{"formula": "monoclinic Cu2SiS3", "xc": "r2SCAN+rVV10", "unit cell volume [Å³]": 413.5, "number of atoms in the cell": 24}
{"formula": "Ni4IrPdGe2", "sg": "P-4m2", "xc": "DFT (PBEsol)", "unit-cell volume (Z = 1) [Å³]": 97.30}
{"formula": "Hf3Ru3BiP2", "sg": "P-6", "xc": "DFT-LDA", "unit-cell volume (Z = 1) [Å³]": 143.8}
{"formula": "intermetallic AgTi4", "sg": "I4/mmm", "xc": "r2SCAN meta-GGA", "cell volume V [Å³]": 171.9, "number of atoms in the cell": 10}
{"formula": "intermetallic Ir3Pd5", "sg": "P4/mmm", "xc": "r2SCAN meta-GGA", "volume of the conventional unit cell [Å³]": 117.3, "number of formula units Z": 1}
{"formula": "SrCaH2Cl2", "sg": "P4mm", "xc": "r2SCAN meta-GGA", "unit-cell volume (6 atoms) [Å³]": 108.7}
{"formula": "iron oxide (FeO)", "sg": "P4_2/mmc", "xc": "SevenNet-l3i5 (machine-learned potential)", "remark": "not the ground state", "conventional cell volume (4 atoms) [Å³]": 50.78}
{"formula": "CdI2-type HfTe2", "xc": "DFT-LDA", "conventional cell volume [Å³]": 82.23, "number of formula units Z": 1}
{"formula": "PbSnSSe", "sg": "P4/mmm", "xc": "PET-OMat-S (machine-learned potential)", "volume of the unit cell [Å³]": 110.5, "number of atoms in the cell": 4}
{"formula": "alpha-quartz-type GaAsO4", "sg": "P3121", "xc": "r2SCAN meta-GGA", "unit cell volume (18 atoms) [Å³]": 247.5, "volume per atom [Å³]": 13.75}
{"formula": "PdNi3Si4", "sg": "Pm", "xc": "GFN1-xTB (tight binding)", "remark": "doubtful: it relaxed to a cell whose proportions differ from the given one's by over 8%", "cell volume V (8 atoms) [Å³]": 114.8, "volume per atom [Å³]": 14.35}
{"formula": "W3VMn8", "sg": "P3m1", "xc": "r2SCAN meta-GGA", "unit cell volume (Z = 1) [Å³]": 144.0}
{"formula": "AgZn2BO4", "sg": "I-42m", "xc": "HSEsol", "unit cell volume [Å³]": 162.2, "number of atoms in the cell": 16}
{"formula": "copper tin sulfide (Cu8Sn2S9)", "sg": "P1", "xc": "r2SCAN meta-GGA", "cell volume V (Z = 1) [Å³]": 355.9, "volume per atom [Å³]": 18.73}
{"formula": "L12 TiNi3", "xc": "BEEF-vdW", "unit-cell volume [Å³]": 47.76, "number of atoms in the cell": 4}
{"formula": "Mg2TeS", "sg": "P4/mmm", "xc": "DFT (PBEsol)", "cell volume [Å³]": 89.27, "number of formula units Z": 1}
{"formula": "titanium sulfide (TiS2)", "sg": "P6_3/mmc", "xc": "rev-vdW-DF2", "cell volume [Å³]": 114.6, "number of formula units Z": 2, "volume per atom [Å³]": 19.10}
{"formula": "LuScSi2O7", "sg": "C2", "xc": "DFT (PBE)", "unit cell volume [Å³]": 269.9, "number of formula units Z": 2}
{"formula": "lithium indium molybdenum oxide (LiInMo2O8)", "sg": "C2/c", "xc": "r2SCANh", "cell volume V [Å³]": 543.4, "number of formula units Z": 4}
{"formula": "potassium platinum bromide (K2PtBr6)", "sg": "I4/m", "xc": "r2SCAN meta-GGA", "unit cell volume (18 atoms) [Å³]": 556.6}
{"formula": "ruthenium platinum nickel silicide (RuPtNi2Si4)", "sg": "Pm", "xc": "BLYP", "remark": "doubtful: it relaxed to a cell whose proportions differ from the given one's by over 8%", "unit cell volume (8 atoms) [Å³]": 115.7, "volume per atom [Å³]": 14.46}
{"formula": "potassium magnesium silicide (K2MgSi)", "sg": "P6_3/mmc", "xc": "r2SCAN meta-GGA", "volume of the unit cell [Å³]": 257.4, "number of formula units Z": 2}
{"formula": "intermetallic FeCo2Ni3", "sg": "Cmmm", "xc": "r2SCAN meta-GGA", "volume of the conventional unit cell [Å³]": 129.7, "number of formula units Z": 2, "volume per atom [Å³]": 10.81}
{"formula": "In2SeS", "sg": "Pmn2_1", "xc": "r2SCAN+D3(BJ)", "conventional cell volume [Å³]": 201.7, "number of formula units Z": 2}
{"formula": "sodium palladium sulfide (Na2PdS2)", "sg": "Cmc2_1", "xc": "r2SCAN+rVV10", "unit cell volume [Å³]": 391.4, "number of formula units Z": 4, "volume per atom [Å³]": 19.57}
{"formula": "Zr4CuZn", "sg": "P4/mmm", "xc": "HSE06 hybrid DFT", "cell volume [Å³]": 120.2, "number of atoms in the cell": 6, "volume per atom [Å³]": 20.03}
{"formula": "tungsten molybdenum sulfide (W3MoS8)", "sg": "P-6m2", "xc": "r2SCAN+D4", "cell volume [Å³]": 218.5, "number of atoms in the cell": 12, "volume per atom [Å³]": 18.21}
{"formula": "K4Au4SeS3", "sg": "Pm", "xc": "DFT (PBEsol)", "cell volume V [Å³]": 373.8, "number of formula units Z": 1}
{"formula": "KNa2Cl7", "sg": "I4/mmm", "xc": "r2SCAN+rVV10", "volume of the conventional unit cell [Å³]": 605.4, "number of atoms in the cell": 20}
{"formula": "BaPdPuO6", "sg": "P-31c", "xc": "r2SCAN meta-GGA", "cell volume V (18 atoms) [Å³]": 291.2, "volume per atom [Å³]": 16.18}
{"formula": "In3GaAsSb3", "sg": "R3m", "xc": "r2SCAN meta-GGA", "unit cell volume (hexagonal axes) [Å³]": 766.4, "number of formula units Z": 3}
{"formula": "Ga4N2PAs", "sg": "P3m1", "xc": "MACE-MPA-0 (machine-learned potential)", "cell volume [Å³]": 133.8, "number of atoms in the cell": 8}